Simulation summary

crystal; space group; system; method; remark; result; expt.
stillwellite-type lead borophosphate; -; +1.2% isotropic strain within the (10-10) plane; r²SCAN; -; "strong-absorption onset (α = 10 μm⁻¹) 5.467 eV; optical reflectance for 589 nm light 9.340 %; RI at 589 nm 1.880; extinction coefficient at 589 nm 0.000; RI at 193 nm 2.382; extinction coefficient at 193 nm 0.479"; -
TaLuSe4; P2/c, No. 13; -; HSE; -; "strong-absorption onset (α = 10 μm⁻¹) 1.821 eV; optical reflectance for 589 nm light 39.21 %; RI at 589 nm 4.023; extinction coefficient at 589 nm 1.115; RI at 193 nm 2.006; extinction coefficient at 193 nm 2.003"; -
Sr2MnZnO2S2; P3m1; -; HSE; doubtful: the result may have an error that comes from the set-up or the analysis; strong-absorption onset (α = 10 μm⁻¹) 4.583 eV; -
NbLaSrBaO6; Cm, No. 8; -; GW (G₀W₀@r2SCAN); -; "strong-absorption onset (α = 10 μm⁻¹) 5.442 eV; optical reflectance for 589 nm light 12.10 %; RI at 589 nm 2.066; extinction coefficient at 589 nm 0.000; RI at 193 nm 2.298; extinction coefficient at 193 nm 1.385"; -
PbBa3O4; Amm2, No. 38; -; HSE; -; "strong-absorption onset (α = 10 μm⁻¹) 3.723 eV; optical reflectance for 589 nm light 13.34 %; RI at 589 nm 2.151; extinction coefficient at 589 nm 0.000; RI at 193 nm 2.012; extinction coefficient at 193 nm 0.756"; -
Zr2PtS6; P-31m; +2% biaxial strain in the (0001) plane, other dimensions held; r2SCAN+D3(BJ); -; "strong-absorption onset (α = 10 μm⁻¹) 1.790 eV; optical reflectance for 589 nm light 40.77 %; RI at 589 nm 3.865; extinction coefficient at 589 nm 1.559; RI at 193 nm 1.730; extinction coefficient at 193 nm 1.614"; -
AlAsSiS; P3m1, No. 156; -1% isotropic strain within the (0001) plane; RS-DDH; -; "strong-absorption onset (α = 10 μm⁻¹) 3.312 eV; optical reflectance for 589 nm light 23.94 %; RI at 589 nm 2.916; extinction coefficient at 589 nm 0.000; RI at 193 nm 2.173; extinction coefficient at 193 nm 2.030"; -
cadmium hexafluorozirconate; Cmme, No. 67; lattice fixed to that of PbZrF6; HSE; -; "strong-absorption onset (α = 10 μm⁻¹) 6.987 eV; optical reflectance for 589 nm light 4.539 %; RI at 589 nm 1.542; extinction coefficient at 589 nm 0.000; RI at 193 nm 1.798; extinction coefficient at 193 nm 0.017"; -
SrB2PtO6; R-3, No. 148; -; HSE; -; "strong-absorption onset (α = 10 μm⁻¹) 4.329 eV; optical reflectance for 589 nm light 11.41 %; RI at 589 nm 2.020; extinction coefficient at 589 nm 0.000; RI at 193 nm 1.861; extinction coefficient at 193 nm 1.083"; -
WInN3; Pmc2_1, No. 26; +3% isotropic strain within the (001) plane; HSE; -; "strong-absorption onset (α = 10 μm⁻¹) 2.524 eV; optical reflectance for 589 nm light 35.48 %; RI at 589 nm 3.945; extinction coefficient at 589 nm 0.065; RI at 193 nm 1.983; extinction coefficient at 193 nm 1.874"; -
Mg2SbAsSe6; R3, No. 146; -; SCAN+rVV10; -; "strong-absorption onset (α = 10 μm⁻¹) 1.955 eV; optical reflectance for 589 nm light 33.34 %; RI at 589 nm 3.584; extinction coefficient at 589 nm 0.703; RI at 193 nm 2.216; extinction coefficient at 193 nm 1.835"; -
Se8TeO3; C2; -; rev-vdW-DF2; doubtful; strong-absorption onset (α = 10 μm⁻¹) 1.447 eV; -
ZnCd3SeTe3; P3m1, No. 156; -; r²SCAN; -; "strong-absorption onset (α = 10 μm⁻¹) 2.566 eV; optical reflectance for 589 nm light 24.87 %; RI at 589 nm 2.974; extinction coefficient at 589 nm 0.202; RI at 193 nm 1.618; extinction coefficient at 193 nm 2.129"; -
CaSbO3; R-3, No. 148; -; r2SCAN+D3(BJ); -; "strong-absorption onset (α = 10 μm⁻¹) 2.495 eV; optical reflectance for 589 nm light 20.20 %; RI at 589 nm 2.632; extinction coefficient at 589 nm 0.000; RI at 193 nm 2.049; extinction coefficient at 193 nm 1.069"; -
GaNaSbH; P6_3mc, No. 186; -; HSE; -; "strong-absorption onset (α = 10 μm⁻¹) 2.279 eV; optical reflectance for 589 nm light 30.29 %; RI at 589 nm 3.410; extinction coefficient at 589 nm 0.347; RI at 193 nm 1.718; extinction coefficient at 193 nm 2.222"; -
Lu2Sr3O5Te; P4/mmm, No. 123; -; r²SCAN; -; "strong-absorption onset (α = 10 μm⁻¹) 4.062 eV; optical reflectance for 589 nm light 14.76 %; RI at 589 nm 2.248; extinction coefficient at 589 nm 0.000; RI at 193 nm 2.241; extinction coefficient at 193 nm 1.596"; -
CdZnMg4Se6; C2, No. 5; -; GGA-PBEsol; -; "strong-absorption onset (α = 10 μm⁻¹) 2.677 eV; optical reflectance for 589 nm light 30.49 %; RI at 589 nm 3.446; extinction coefficient at 589 nm 0.254; RI at 193 nm 2.271; extinction coefficient at 193 nm 2.151"; -
RhAuGeS4; Imma, No. 74; -; HSE; -; "strong-absorption onset (α = 10 μm⁻¹) 1.855 eV; optical reflectance for 589 nm light 40.50 %; RI at 589 nm 4.260; extinction coefficient at 589 nm 0.985; RI at 193 nm 2.060; extinction coefficient at 193 nm 1.666"; -
copper zinc germanium sulfide; Ama2, No. 40; -; GGA-PBEsol; -; "strong-absorption onset (α = 10 μm⁻¹) 1.333 eV; optical reflectance for 589 nm light 28.57 %; RI at 589 nm 3.029; extinction coefficient at 589 nm 0.854; RI at 193 nm 2.288; extinction coefficient at 193 nm 2.096"; Cu2ZnGeS4 (phase not stated): refractive index = 2.65 (at 886 nm, at photon energy 1.4 eV)